r²SCAN+SOC predicts that neutral interstitial H in Nb2CN (P3m1) (32 atoms per supercell, pure elements as reference) has a defect formation energy of 1.6 eV.
SevenNet-0 (machine-learned potential) predicts that a neutral Tl vacancy in TlIO3 (R3m) (45 atoms per supercell, pure elements as reference) has a defect formation energy of 2.1 eV.
r²SCAN+rVV10 predicts that a neutral Ta vacancy in Ta4SiTe4 (Pbam) (4g site at (0.06, 0.12, 0), under Ta-rich conditions) has a defect formation energy of 3.3 eV.
hybrid DFT (HSE06) gives neutral interstitial H in ordered Ba0.5Sr0.5Zn (P4/mmm) (32 atoms per supercell, pure elements as reference) (remark: doubtful: it includes the strain energy of another functional's geometry) a defect formation energy of -0.3 eV.
SevenNet-0 (machine-learned potential) gives a neutral Al vacancy (10-fold site) in PdAl5 (I4/mcm) (in the aluminum-rich limit, using a cell of 48 atoms) a defect formation energy of 0.4 eV.
r²SCAN+rVV10 gives a neutral O vacancy in C4H4O2N2 (P-1) (site 2i at 0.3 0.56 0.82, O-rich) a defect formation energy of 2.6 eV.
AM05 gives a neutral H interstitial in Ti2Si (P31m) (27-atom cell, Si-rich) (remark: doubtful: it includes the strain energy of another functional's geometry) a defect formation energy of -0.5 eV.
DFT-PBEsol predicts that neutral interstitial Cu in La2PoH4 (R-3m) (49 atoms per supercell, pure elements as reference) has a defect formation energy of 1.3 eV.
DFT (r2SCAN) predicts that a neutral As vacancy in LaPtAs (P6_3/mmc) (36 atoms per supercell, pure elements as reference) has a defect formation energy of 3.5 eV.
MACE-MPA-0 (machine-learned potential) predicts that neutral P on the Ga site (site 4 of 4) in ordered In0.2Ga0.8P0.8As0.2 (R3m) (30 atoms per supercell, pure elements as reference) has a defect formation energy of 2.2 eV.
MACE-MPA-0 (machine-learned potential) predicts that a neutral Al vacancy (site 3 of 3) in Ga3Al3P4As2 (P3m1) (48 atoms per supercell, pure elements as reference) has a defect formation energy of 3.1 eV.
hybrid DFT (HSE06) gives neutral In on the La site in La2Pt3Zn4In (P-4m2) (30 atoms per supercell, pure elements as reference) (remark: doubtful: it includes the strain energy of another functional's geometry) a defect formation energy of 2.3 eV.
r²SCAN+D3(BJ) gives a neutral P vacancy (site 5 of 5) in ordered In0.25Ga0.75P0.875As0.125 (Cm) (32 atoms per supercell, pure elements as reference) a defect formation energy of 3.1 eV.
DFT (r2SCAN) predicts that a neutral Y vacancy in Y2MoO6 (C2/c) (4e site (0, 0.64, 0.25), under Y-rich conditions) has a defect formation energy of 11.6 eV.
vdW-DF2 predicts that a neutral S-on-Se antisite in MoVS3Se (Pmm2) (24-atom cell, from the pure elements) (remark: doubtful: it includes the strain energy of another functional's geometry) has a defect formation energy of -1.0 eV.
DFT-PBEsol gives a neutral Se vacancy in ordered Cd0.25Hg0.75Se0.75Te0.25 (R3m) (32 atoms per supercell, pure elements as reference) a defect formation energy of 1.5 eV.